Calculated properties

crystal, space group, theory, energy above the convex hull [meV/atom], crystal binding energy relative to isolated atoms [eV per atom], N(E_F) [per eV per atom], γ_band [mJ/(mol K²)], density [g/cc], E_form (SOC) [eV per atom]
tetragonal Li2Mg2IrAuIn2, "P-4m2, tetragonal", DFT-r2SCAN, 0.0, 3.22, 0.35, 6.56, 8.25, -0.486